Crystal & Space group & Theory & Result \\
\hline
Na2HOCl & P21/m & r2SCAN+D4 & unit cell volume (Z = 2) 148.9 Å³ \\
tetragonal WMoRh₂ & P4/mmm, no. 123 & PET-OMAD-S (machine-learned potential) & unit cell volume 57.37 Å³; number of atoms in the cell 4 \\
trigonal TaMoSi₂C₄ & P3m1, no. 156 & r²SCAN & unit cell volume (8 atoms) 94.61 Å³ \\
monoclinic BeP₂ & C2/c, no. 15 & HSE & unit cell volume 752.2 Å³; number of formula units Z 16 \\
rhombohedral CsSbSTe & R3m, no. 160 & HSE & unit cell volume (hexagonal axes) 407.6 Å³; number of atoms in the cell 12; volume per atom 33.97 Å³ \\
orthorhombic Pb₂SbVO₆ & Pmm2, no. 25 & GGA-PBEsol & unit cell volume (Z = 1) 144.6 Å³ \\
tetragonal Cs₂ScI₅ & P4/mmm, no. 123 & HSE & unit cell volume 414.1 Å³; number of formula units Z 1; volume per atom 51.76 Å³ \\
hexagonal YVB₄ & P6/mmm, no. 191 & LDA & unit cell volume 55.46 Å³; number of formula units Z 1 \\
tetragonal Mg₃RhAg₂ & P4/mmm, no. 123 & r2SCAN+SOC & unit cell volume 101.5 Å³; number of formula units Z 1 \\
trigonal WSi₂C₃ & P3m1, no. 156 & r²SCAN & unit cell volume 67.19 Å³; number of formula units Z 1; volume per atom 11.20 Å³ \\
monoclinic BaIn₂O₄ & P2₁/m, no. 11 & GGA-PBEsol & unit cell volume (14 atoms) 218.3 Å³; volume per atom 15.59 Å³ \\
cubic P & Pa-3, no. 205 & r2SCAN+D3(BJ) & unit cell volume (8 atoms) 279.9 Å³; volume per atom 34.99 Å³ \\
tetragonal CuNbAl₂ & P4/mmm, no. 123 & PET-OMat-S (machine-learned potential) & unit cell volume (4 atoms) 60.27 Å³ \\
monoclinic MgCd₂Te₃ & Cc, no. 9 & r²SCAN & unit cell volume (Z = 4) 833.8 Å³ \\
cubic MgS & F-43m, no. 216 & LAK & unit cell volume (8 atoms) 181.3 Å³ \\
trigonal Cd₅BeS₃Se₃ & P3m1, no. 156 & PET-MAD-S 1.6 (machine-learned potential) & unit cell volume (Z = 1) 301.3 Å³ \\
cubic KRh₄Sb₁₂ & Im-3, no. 204 & r²SCAN & unit cell volume 826.5 Å³; number of formula units Z 2; volume per atom 24.31 Å³ \\
tetragonal Pb₃Zr₂O₇ & I4/mmm, no. 139 & GGA-PBEsol & unit cell volume 358.3 Å³; number of formula units Z 2; volume per atom 14.93 Å³ \\
hexagonal ScAuZn & P-62m, no. 189 & HSE & unit cell volume (9 atoms) 163.6 Å³; volume per atom 18.18 Å³ \\
trigonal MgSb₂SiTe₆ & P-3, no. 147 & r2SCAN+rVV10 & unit cell volume 1879 Å³; number of formula units Z 6 \\
chalcopyrite MgSiN₂ & - & r²SCAN & unit cell volume (16 atoms) 168.6 Å³; volume per atom 10.54 Å³ \\
tetragonal AgCuBr₂ & P-4m2, no. 115 & r2SCAN+rVV10 & unit cell volume (Z = 1) 102.1 Å³ \\
rhombohedral KZn₄P₃ & R-3m, no. 166 & r2SCAN+rVV10 & unit cell volume (hexagonal axes, 24 atoms) 470.6 Å³; volume per atom 19.61 Å³ \\
monoclinic KTlO & C2/m, no. 12 & vdW-DF & unit cell volume 308.9 Å³; number of atoms in the cell 12 \\
cubic Zn₄Se₃S & P-43m, no. 215 & r2SCAN+rVV10 & unit cell volume 173.0 Å³; number of formula units Z 1; volume per atom 21.63 Å³ \\
M′-NdTaO₄ & - & r²SCAN & unit cell volume (12 atoms) 159.0 Å³; volume per atom 13.25 Å³ \\
monoclinic Ba₄Sr₅Au₂ & P2/m, no. 10 & r2SCAN+rVV10 & unit cell volume (Z = 1) 584.3 Å³ \\
monoclinic ThGe₂O₆ & C2/m, no. 12 & HSE & unit cell volume (18 atoms) 221.2 Å³ \\
MgCu2Zn3O6 & P31m & SevenNet-0 (machine-learned potential) & unit cell volume 146.9 Å³; number of formula units Z 1 \\
In5Bi2Te & Cm & r2SCAN+rVV10 & unit cell volume 464.0 Å³; number of atoms in the cell 16; volume per atom 29.00 Å³ \\
trigonal Sc₂N₃ & P-3m1, no. 164 & PET-OMat-S (machine-learned potential) & unit cell volume (5 atoms) 58.39 Å³; volume per atom 11.68 Å³ \\
Cs2AgInCl6 double perovskite & Fm-3m & PET-OMat-S+D3(BJ) (machine-learned potential) & unit cell volume (40 atoms) 1160 Å³ \\